r2SCAN with HSE06 band edges run on Sr2Bi2O2Se3 (space group C2/m), Se on O's site (remark: further charges may be stable) finished: transition level above valence band (+1/0) = 0.05 eV, transition level below conduction band (+1/0) = 1.64 eV, transition level above valence band (0/-2) = 1.49 eV
r2SCAN+rVV10 run on rhombohedral RbHoS2 (space group R-3m) finished: field gradient Vzz (Rb) = -7.23 ×10²¹ V/m², field gradient's asymmetry (Rb) = 0.00, quadrupole coupling size (Rb) = 23.3 MHz, highest NQR line (Rb) = 11.7 MHz
r2SCAN+rVV10 run on monoclinic C12H20BPSi (space group P21) finished: mean Bader basin volume (Si) = 4.7 Å³, mean Bader basin volume (B) = 4.1 Å³, mean Bader basin volume (C) = 11.9 Å³, mean Bader basin volume (P) = 11.1 Å³, mean Bader basin volume (H) = 7.4 Å³
r2SCAN+D3 run on triclinic Rb2In2(Te4O10)(TeO3)2 (space group P-1) finished: energy of formation = -1.42 eV per atom
r2SCAN+SOC run on monoclinic Cu2ZnSiTe2Se2 (space group C2), electrons as charge carriers (remark: The undoped crystal's own electrons and holes change the coefficient by 10 μV/K or more up to 10¹⁸ per cm³ at 900 K, and the second set's often at heavier doping and lower temperature too. Those values hang on the gap, and on giving electrons and holes the same relaxation time. r2SCAN usually makes a gap too narrow. HSE06 gives these bands a gap of 1.24 eV) finished: Seebeck coefficient at 600 K (doping 1e+18 per cm³) = -435 μV/K, Seebeck coefficient at 600 K (doping 1e+19 per cm³) = -260 μV/K, Seebeck coefficient at 600 K (doping 1e+20 per cm³) = -124 μV/K
r2SCAN run on tetragonal Ba2Au3Ga4Ge (space group P-4m2) finished: field gradient Vzz (Ba) = -3.33 ×10²¹ V/m², field gradient's asymmetry (Ba) = 0.95, quadrupole coupling size (Ba) = 19.0 MHz, highest NQR line (Ba) = 10.8 MHz, field gradient Vzz (Ge) = -12.6 ×10²¹ V/m², field gradient's asymmetry (Ge) = 0.00
r2SCAN run on triclinic Ba4Ti11O26 (space group P1) finished: electron mass (at 13° from a) = 5.3 m_e, electron mass (at 15° from the normal to the ac plane) = 12 m_e
r2SCAN run on orthorhombic sodium metasilicate (space group Cmc21) finished: bulk over shear modulus = 1.83, longitudinal sound speed = 6.69 km/s, transverse sound speed = 3.76 km/s, mean sound speed = 4.19 km/s, Debye temperature = 534 K, minimum lattice thermal conductivity = 1.5 W/(m K)
r2SCAN run on rhombohedral NiIr (space group R-3m) finished: states at Fermi level with spin-orbit coupling = 1.15 per eV per atom, cohesive energy with spin-orbit coupling = 5.42 eV/atom
r2SCAN+rVV10 run on 2D heterostructure PtTeS/platinum ditelluride (remark: unreliable, as it has next to no gap) finished: binding energy = 17.22 meV/Å², spacing = 3.281 Å, interface dipole = 0.687 eV
PBEsol+DMFT at 600 K with a fixed double counting, paramagnetic run on Nb2Mn3Ni (space group P63/mmc) finished: paramagnet's gap by DMFT = 0.0 eV, mass enhancement by DMFT = 1.89, electronic heat capacity coefficient γ by DMFT, per formula unit = 26.5 mJ/(mol K²), largest instantaneous local moment along one axis by DMFT = 2.40 μB, paramagnet's largest lasting local moment along one axis by DMFT = 1.16 μB
r2SCAN run on orthorhombic Mg6PdAu5 (space group Immm) finished: interband ε2 (0.5 eV) = 43, interband ε2 (0.75 eV) = 22, interband ε2 (1 eV) = 22, interband ε2 (1.25 eV) = 28, interband ε2 (1.5 eV) = 24, interband ε2 (2 eV) = 13
r2SCAN+rVV10 run on MnTe2S6 (space group C2/m), at 300 K finished: lattice thermal conductivity (a) = 0.87 W/(m K), lattice thermal conductivity (b) = 7.5 W/(m K), lattice thermal conductivity (c) = 1.4 W/(m K)
r2SCAN run on monoclinic BaAuZn (space group C2/m) finished: width of hyperbolic range = 0.00 eV, mean interband ε2 from 800 to 2500 nm = 35
r2SCAN run on trigonal LiAcIr2Ga2 (space group P-3m1) finished: plasma frequency = 4.91 eV, rms Fermi velocity = 7.30 ×10⁵ m/s, resistivity times mean free path = 15.7 ×10⁻¹⁶ Ω m², lowest plasma frequency = 4.18 eV, highest plasma frequency = 5.23 eV, resistivity times mean free path along best axis = 13.7 ×10⁻¹⁶ Ω m²
r2SCAN+rVV10 run on a-GeSbTeSe (atomic ratio Ge:Sb:Te:Se = 32:26:28:14) (remark: a learned potential made the glass; this method failed its lab check; its conductivities tend to be low) finished: Allen-Feldman thermal conductivity (600 K) = 0.161 W/(m K)
full matrix elements in PBEsol, on HSE06's bands run on rhombohedral GaSi2P (space group R3m) finished: hole mobility from full matrix elements = 480 cm²/(V s)
r2SCAN run on hexagonal HfIrGe (space group P-62m) finished: interband ε2 (3 eV) = 18, interband ε2 (5 eV) = 11
r2SCAN run on tetragonal V7Mo3Cr2 (space group I4/mmm) finished: plasma frequency = 5.03 eV, rms Fermi velocity = 3.61 ×10⁵ m/s, resistivity times mean free path = 7.67 ×10⁻¹⁶ Ω m², lowest plasma frequency = 3.65 eV, highest plasma frequency = 5.59 eV, resistivity times mean free path along best axis = 6.22 ×10⁻¹⁶ Ω m²
r2SCAN+rVV10 run on amorphous In66Al16Ga11Sn7 oxide (remark: a learned potential made the glass; this method failed its lab check; its conductivities tend to be low) finished: Allen-Feldman thermal conductivity (100 K) = 0.409 W/(m K), Allen-Feldman thermal conductivity (150 K) = 0.536 W/(m K), Allen-Feldman thermal conductivity (200 K) = 0.625 W/(m K), Allen-Feldman thermal conductivity (250 K) = 0.687 W/(m K), Allen-Feldman thermal conductivity (400 K) = 0.783 W/(m K), Allen-Feldman thermal conductivity (500 K) = 0.811 W/(m K)
r2SCAN run on monoclinic SrAl2TeO6 (space group C2/c), T = 300 K finished: lattice thermal conductivity within one 100 nm grain (a) = 3.6 W/(m K), lattice thermal conductivity within one 100 nm grain (b) = 3.0 W/(m K), lattice thermal conductivity within one 100 nm grain (c) = 4.3 W/(m K)
r2SCAN run on orthorhombic Eu3Dy2Si3 (space group Cmm2) finished: density = 6.81 g/cm³, energy above competing phases = 17 meV/atom, states at Fermi level = 0.46 per eV per atom
r2SCAN run on Tb2FeGa8 (space group P4/mmm) finished: states at the Fermi level = 0.32 per eV per atom
r2SCAN+rVV10 run on monoclinic CrSn3P4 (space group P21) (remark: the magnetic order is undecided) finished: net moment = 0.28 μB per atom